DFT results

tetragonal Mg7NiO8 [P4/mmm] / r2SCAN+U / cell volume V (16 atoms): 148.3 Å³
tetragonal In2HfZn3 [P4/mmm] / r2SCAN+SOC / cell volume V (Z = 1): 114.1 Å³
orthorhombic CuNCO [Cmcm] / r2SCAN+D4 / cell volume V (Z = 4): 202.6 Å³
orthorhombic GaAl3N2P2 [Cmm2] / MACE-MPA-0 (machine-learned potential) / cell volume V: 240.9 Å³ / number of formula units Z: 2 / volume per atom: 15.06 Å³